Simulation summary

WPdBaO6 (space group P312, no. 149); r2SCAN; high-frequency dielectric constant: 5.07; ε_ion: 11.0; index of refraction (n): 2.25; birefringence Δn: 0.588; sub-gap reflectivity R: 0.148; electronic polarizability: 18.8 Å³ per formula unit
Ag2CuSbS4 (space group I-42m); r2SCAN + spin-orbit coupling (remark: The undoped crystal's own electrons and holes change the coefficient by 10 μV/K or more up to 10¹⁹ per cm³ at 300 K, up to 10²⁰ at 600 K and up to 10²⁰ at 900 K, and the second set's often at heavier doping and lower temperature too. Those values, of which some even have their sign reversed, hang on the gap, and on giving electrons and holes the same relaxation time. r2SCAN usually makes a gap too narrow. HSE06 gives these bands a gap of 0.68 eV); intrinsic σ/τ at 300 K: 0.47 ×10¹⁸ per Ω m s; intrinsic σ/τ at 600 K: 1.6 ×10¹⁸ per Ω m s; intrinsic σ/τ at 900 K: 3.9 ×10¹⁸ per Ω m s
VRuFe4 (space group F-43m), on the lattice of TaRuFe4; r2SCAN (remark: doubtful); softest optical mode frequency at q = 0 (negative if unstable): 95.83 cm^-1
ordered InAs0.75Sb0.25 (space group R3m, no. 160); optPBE-vdW; softest optical mode frequency at q = 0 (negative if unstable): 28.14 cm^-1